DFT results

r2SCAN meta-GGA predicts that Zn4KSbO7 [P63mc, No. 186] (at T = 300 K) has a frequency below which heat is carried (50%) of 67 cm-1 and a frequency below which heat is carried (90%) of 147 cm-1.